compound  theory  computed band gap [eV]
orthorhombic yttrium monoaluminate  SCAN  6.27